Q: What does r2SCAN meta-GGA give for RuSc23Y8O48 in P2?
A: The volume of the unit cell (80 atoms) is 1007 Å³ and the volume per atom is 12.59 Å³.

Q: What does DFT (PBEsol) give for YAl2 in Fd-3m?
A: The unit-cell volume (24 atoms) is 475.9 Å³.

Task: estimate the DFT (PBEsol) result for Cd4STe3 in R3m.
Answer: unit cell volume (hexagonal axes) 761.5 Å³ and number of formula units Z 3

Q: What does HISS give for V2Zr4C3 in P31m?
A: The unit cell volume is 132.5 Å³ and the number of atoms in the cell is 9.

Q: What does HSE06 hybrid DFT give for Rh3Y2Si in R-3m?
A: The unit cell volume (hexagonal axes, 18 atoms) is 307.6 Å³ and the volume per atom is 17.09 Å³.

Task: estimate the PET-OMAD-S (machine-learned potential) result for W5Nb3 in Im-3m.
Answer: unit cell volume 260.9 Å³ and number of formula units Z 2

Task: estimate the r2SCAN meta-GGA result for GaIrRe2Ge4 in P-4n2.
Answer: cell volume V (32 atoms) 492.8 Å³

Task: estimate the r2SCAN meta-GGA result for CuNi2Ca in R3m.
Answer: volume of the conventional unit cell (hexagonal axes, 12 atoms) 202.9 Å³